Crystal & Symmetry & Case & experimental value & Method & Remark & Result \\
\hline
hexagonal Mn2SnBi & P-6m2 & - & - & r2SCAN & - & calculated density 8.06 g cm⁻³; E_coh 3.01 eV/atom; density of states at the Fermi level 0.347 per eV per atom \\
Pd2CuGa & Fm-3m & - & - & r2SCAN & - & calculated energy gap 0.0 eV \\
rhombohedral NaFeO2 (sodium ferrite) & R-3m & spins ferromagnetic & NaFeO2 (β, Pna21): ordered moment = 4.2 μB (for Fe, 290 K) & rev-vdW-DF2 & - & largest local magnetic moment (spin contribution) 0.928 Bohr magnetons \\
rhombohedral GeBiSbSe4 & R3m & freestanding sheet, 1 layer & - & LDA & - & cleavage energy Ecl 0.4 J/m^2 \\
trigonal HfTi2N3 & P-3m1 & - & - & linear response in PBEsol & - & electron-phonon coupling constant λ 0.65 \\
A7 antimony & - & at 0.5 GPa & - & LDA & doubtful & density of electronic states g(E) within roughly 0.2 eV on either side of the Fermi level 0.096 states/eV per atom \\
trigonal HfZr3Se8 & P-3m1 & freestanding sheet, 1 layer & - & PBE+D3(BJ) & - & cleavage energy Ecl 0.5 J/m^2 \\
orthorhombic ZnSnP14 & Pnma & - & - & r2SCAN & - & calculated density 3.02 g cm⁻³; E_coh 3.35 eV/atom \\
CuPt-ordered InGaSb2 & - & neutral indium-site vacancy (VIn), 28-atom cell & - & PBE & - & average outward displacement of the defect's nearest neighbors -0.437 angstrom; largest displacement of a host atom 0.534 angstrom \\
hexagonal Ti4WSi3 & P-6c2 & no spin & - & PBE & - & calculated energy gap 0.0 eV \\
tetragonal Li3AuO3 & P42/mnm & - & - & DD-r2SCANH with spin-orbit coupling & - & calculated energy gap 4.6 eV \\
rhombohedral Cs2TlBiI6 & R-3 & - & - & r2SCAN+rVV10, averaged at 300 K & - & ⟨mh*⟩ 0.28 m_0 \\
HfNi2Si2 & I4/mmm & Sb substituting for Si, 1 in 10 & - & PBEsol & - & unit-cell edge length a 3.749 angstrom; c 9.727 angstrom; average bond length at the dopant site (5 nearest neighbors) 2.444 angstrom; atomic volume change ΔΩ/Ω0 3.259 % \\
TiSnTe4 & P2/m & neutral Ti vacancy, 24-atom cell, from the pure elements & - & PBE+D3(BJ) & - & formation energy E_f 3.1 eV \\
Li4HfGeN4 & P21/m & - & - & r2SCAN & - & calculated density 5.54 g cm⁻³; E_coh 4.47 eV/atom \\
tetragonal AlSb (aluminum antimonide) & I-4m2 & - & AlSb (F-43m): band gap = 1.65 eV (indirect) & LDA (VWN) & - & calculated energy gap 1.1 eV \\